Simulation summary

[r²SCAN+rVV10] F-43m SiC(110)/Fm-3m CaSe(100): work of interfacial separation = 0.64 J m-2, shortest interatomic distance across the interface = 2.55 Å, interface dipole = 1.48 eV